Calculated properties

Sr2MgIr3Sb4 (P-4m2) / DFT-r2SCAN / volume of the conventional unit cell 231.3 Å³ / number of formula units Z 1
Li12ZnNb14O42 (P1) / DFT-r2SCAN / volume of the conventional unit cell 744.5 Å³ / number of formula units Z 1
Sr4CuFe3O12 (P4/mmm) / r2SCAN+U / volume of the conventional unit cell 227.0 Å³ / number of atoms in the cell 20 / volume per atom 11.35 Å³
NaSc2NbN4 (Fmm2, #42) / r2SCAN+D3(BJ) / volume of the conventional unit cell (32 atoms) 364.2 Å³
In2TaNbO8 (P2, #3) / DFT-r2SCAN / volume of the conventional unit cell 145.1 Å³ / number of formula units Z 1
MoW3S8 (P-6m2) / r2SCAN+rVV10 / volume of the conventional unit cell 237.6 Å³ / number of formula units Z 1
Tl2HgSiSe4 (I-42m, #121) / DFT-r2SCAN / volume of the conventional unit cell (Z = 2) 443.4 Å³ / volume per atom 27.71 Å³
La2BiAlO6 (R-3, #148) / SevenNet-0 (machine-learned potential) / volume of the conventional unit cell (hexagonal axes, Z = 3) 427.5 Å³
PdPtCl6 (R-3, #148) / DFT-r2SCAN / volume of the conventional unit cell (hexagonal axes, 24 atoms) 517.4 Å³ / volume per atom 21.56 Å³
HfZr (Pm-3m) / PET-OMat-S (machine-learned potential) / volume of the conventional unit cell (2 atoms) 44.96 Å³ / volume per atom 22.48 Å³
NaCuS2 (Pnnm, #58) / r2SCAN+rVV10 / volume of the conventional unit cell 152.9 Å³ / number of formula units Z 2
orthorhombic LiInS2 / SevenNet-l3i5 (machine-learned potential) / volume of the conventional unit cell 376.8 Å³ / number of formula units Z 4
Ni2PdSi2 (P4/mbm) / SevenNet-0 (machine-learned potential) / volume of the conventional unit cell 122.7 Å³ / number of formula units Z 2 / volume per atom 12.27 Å³
HfNbSn2Se8 (Cm, #8) / DFT (LDA) / volume of the conventional unit cell 574.3 Å³ / number of formula units Z 2
CaCdGeP2 (P6_3mc, #186) / DFT-PBE / volume of the conventional unit cell 241.4 Å³ / number of formula units Z 2
Mg2TiCrO6 (P4/mmm, #123) / SevenNet-0 (machine-learned potential) / volume of the conventional unit cell (Z = 1) 110.9 Å³